Si at the Al position (Si<sub>Al</sub>) in Al-O-N glass (42.9 at.% O and 14.3 at.% N, balance Al) was studied in DFT-HSE06 (remark: this method failed its lab check in oxides; a learned potential made the glass), where its standard deviation over sites of the transition level above valence band (+1/0) equals 0.35 eV, its standard deviation over sites of the transition level above valence band (0/-1) equals 0.49 eV and its standard deviation over sites of the transition level above valence band (+1/-1) equals 0.32 eV.

Within DFT-HSE06, Ti at the Al position (Ti<sub>Al</sub>) in O-La-Al glass (20 at.% La and 20 at.% Al, balance O) (remark: this method failed its lab check; a learned potential made the glass) is found to have a standard deviation over sites of the transition level above valence band (+1/0) of 0.26 eV and a standard deviation over sites of the transition level above valence band (0/-1) of 0.25 eV.